According to r2SCAN meta-GGA, rhombohedral NbO₁₂Sc₆ (space group R-3) has an energy above hull of 72 meV/atom, a cohesive energy of 6.93 eV/atom, a states at Fermi level of 0.43 per eV per atom, an unenhanced Sommerfeld coefficient of 19.4 mJ/(mol K²) and a density of 4.24 g/cm³.

At the r2SCAN meta-GGA level, orthorhombic HfMgPt₄Si₂ (space group Amm2) shows an energy above hull of 28 meV/atom, a cohesive energy of 5.97 eV/atom, a states at Fermi level of 0.22 per eV per atom, an unenhanced Sommerfeld coefficient of 4.08 mJ/(mol K²), a density of 13.7 g/cm³ and a formation energy with spin-orbit coupling of -0.930 eV/atom.

According to r2SCAN meta-GGA, orthorhombic LaRuSn (space group Pnma) has an energy above hull of 42 meV/atom, a cohesive energy of 5.08 eV/atom, a states at Fermi level of 0.61 per eV per atom, an unenhanced Sommerfeld coefficient of 4.32 mJ/(mol K²), a density of 8.51 g/cm³ and a formation energy with spin-orbit coupling of -0.585 eV/atom.

At the r2SCAN+rVV10 level, Ba6Ag2Ga (space group Fmmm) shows an energy above hull of 0.0 meV/atom, a cohesive energy of 2.75 eV/atom, a states at Fermi level of 0.91 per eV per atom, an unenhanced Sommerfeld coefficient of 19.26 mJ/(mol K²) and a density of 4.78 g/cm³.

According to r2SCAN meta-GGA, ZrNiBC (space group P4/nmm) has an energy above hull of 0.0 meV/atom, a cohesive energy of 6.74 eV/atom, a states at Fermi level of 0.48 per eV per atom, an unenhanced Sommerfeld coefficient of 4.48 mJ/(mol K²) and a density of 6.73 g/cm³.

At the r2SCAN meta-GGA level, orthorhombic AgBaMgZn₂ (space group Imm2) shows an energy above hull of 67 meV/atom, a cohesive energy of 2.08 eV/atom, a states at Fermi level of 0.58 per eV per atom, an unenhanced Sommerfeld coefficient of 6.80 mJ/(mol K²) and a density of 5.49 g/cm³.

According to r2SCAN meta-GGA, tetragonal La₂Ni₄Sb₃Sn (space group P-4m2) has an energy above hull of 6 meV/atom, a cohesive energy of 4.46 eV/atom, a states at Fermi level of 0.53 per eV per atom, an unenhanced Sommerfeld coefficient of 12.4 mJ/(mol K²), a density of 8.22 g/cm³ and a formation energy with spin-orbit coupling of -0.724 eV/atom.

At the r2SCAN meta-GGA level, Li7PtO6 (space group R3) shows an energy above hull of 29 meV/atom, a cohesive energy of 4.10 eV/atom, a states at Fermi level of 0.34 per eV per atom, an unenhanced Sommerfeld coefficient of 11.3 mJ/(mol K²), a density of 4.51 g/cm³ and a formation energy with spin-orbit coupling of -1.700 eV/atom.

According to r2SCAN meta-GGA, tetragonal In₄MgSn₄ (space group I4/mmm) has an energy above hull of 118 meV/atom, a cohesive energy of 2.63 eV/atom, a states at Fermi level of 0.45 per eV per atom, an unenhanced Sommerfeld coefficient of 9.54 mJ/(mol K²), a density of 6.76 g/cm³ and a formation energy with spin-orbit coupling of 0.076 eV/atom.

According to r2SCAN+rVV10, orthorhombic Ba₂NiS₅U (space group Cmc2₁) has an energy above hull of 20 meV/atom, a cohesive energy of 5.24 eV/atom, a states at Fermi level of 0.26 per eV per atom, an unenhanced Sommerfeld coefficient of 5.49 mJ/(mol K²), a density of 5.30 g/cm³ and a formation energy with spin-orbit coupling of -1.824 eV/atom.

At the r2SCAN+rVV10 level, cubic Eu₃InO (space group Pm-3m) shows an energy above hull of 0.0 meV/atom, a cohesive energy of 4.10 eV/atom, a states at Fermi level of 1.80 per eV per atom, an unenhanced Sommerfeld coefficient of 21.15 mJ/(mol K²) and a density of 7.81 g/cm³.

According to r2SCAN+U, orthorhombic CrEuO₃ has an energy above hull of 0.0 meV/atom, a states at Fermi level of 0.41 per eV per atom, an unenhanced Sommerfeld coefficient of 4.80 mJ/(mol K²) and a density of 7.47 g/cm³. In experiments on it, the density is 7.604 g/cm³ (perovskite, from unit-cell volume).

At the r2SCAN meta-GGA level, orthorhombic Al₅Ir₆Ti (space group Immm) shows an energy above hull of 21 meV/atom, a cohesive energy of 6.48 eV/atom, a states at Fermi level of 0.25 per eV per atom, an unenhanced Sommerfeld coefficient of 7.0 mJ/(mol K²), a density of 13.48 g/cm³ and a formation energy with spin-orbit coupling of -1.003 eV/atom.

According to r2SCAN meta-GGA, tetragonal CdPd₃ (space group I4/mmm) has an energy above hull of 0.0 meV/atom, a cohesive energy of 3.64 eV/atom, a states at Fermi level of 0.54 per eV per atom, an unenhanced Sommerfeld coefficient of 5.12 mJ/(mol K²) and a density of 11.29 g/cm³.

According to r2SCAN meta-GGA, orthorhombic Ga₃Ni (space group Cmcm) has an energy above hull of 84 meV/atom, a cohesive energy of 3.49 eV/atom, a states at Fermi level of 0.25 per eV per atom, an unenhanced Sommerfeld coefficient of 2.36 mJ/(mol K²) and a density of 7.55 g/cm³.

According to r2SCAN meta-GGA, monoclinic Ag₂Ba₃Ca₂ (space group C2/m) has an energy above hull of 36 meV/atom, a cohesive energy of 2.43 eV/atom, a states at Fermi level of 0.99 per eV per atom, an unenhanced Sommerfeld coefficient of 16.38 mJ/(mol K²) and a density of 4.03 g/cm³.